Simulation summary

Fr2BaCl4 (francium barium chloride) in I4/mmm, tetragonal was studied in hybrid DFT (HSE06), where its volume of the unit cell equals 640.8 Å³ and its number of atoms in the cell equals 14. intermetallic TaFe2 in Fd-3m, cubic was studied in DFT-PBEsol, where its volume of the unit cell equals 300.6 Å³, its number of formula units Z equals 8 and its volume per atom equals 12.52 Å³. Ti3Si4C7 in R3m, rhombohedral was studied in vdW-DF3-opt2, where its volume of the unit cell (hexagonal axes) equals 484.2 Å³ and its number of atoms in the cell equals 42. K2MgCl2I2 in I4/mmm, tetragonal was studied in hybrid DFT (HSE06), where its volume of the unit cell (Z = 2) equals 456.8 Å³. BaRhAsO6 in P312, trigonal was studied in DFT (r2SCAN), where its volume of the unit cell (Z = 1) equals 128.5 Å³. Within DFT (r2SCAN), InAgTeSe in P2/m is found to have a volume of the unit cell (Z = 2) of 207.2 Å³ and a volume per atom of 25.91 Å³. Ru6ZnSi (ruthenium zinc silicide) in P4/mmm, tetragonal was studied in hybrid DFT (HSE06), where its volume of the unit cell (8 atoms) equals 105.1 Å³. Within B3LYP, Na6Si3OS8 in P21/c, monoclinic is found to have a volume of the unit cell of 1678 Å³, a number of atoms in the cell of 72 and a volume per atom of 23.31 Å³. PdNiGe2 in Pmn21 was studied in DFT (r2SCAN), where its volume of the unit cell equals 118.5 Å³, its number of formula units Z equals 2 and its volume per atom equals 14.81 Å³. intermetallic Ta4Rh in I4/m, tetragonal was studied in hybrid DFT (HSE06), where its volume of the unit cell equals 170.5 Å³ and its number of formula units Z equals 2. Within PET-OMat-S (machine-learned potential), GaAlPSb in Pmm2 is found to have a volume of the unit cell of 100.8 Å³ and a number of atoms in the cell of 4. Within DFT-PBEsol, AgCd2GaSe4 (silver cadmium gallium selenide) in Pm, monoclinic is found to have a volume of the unit cell of 212.5 Å³ and a number of atoms in the cell of 8. ZnScAlSe2Te2 in C2, monoclinic was studied in DFT (r2SCAN), where its volume of the unit cell equals 416.0 Å³ and its number of atoms in the cell equals 14. Within r2SCAN+rVV10+SOC, FrCsAgAlCl6 in F-43m, cubic is found to have a volume of the unit cell (Z = 4) of 1055 Å³. zinc-blende gallium arsenide was studied in PBE+D3, where its volume of the unit cell (8 atoms) equals 187.9 Å³. Within DFT (r2SCAN), PtTe (platinum telluride) in P42/mmc, tetragonal is found to have a volume of the unit cell (Z = 2) of 106.3 Å³ and a volume per atom of 26.57 Å³.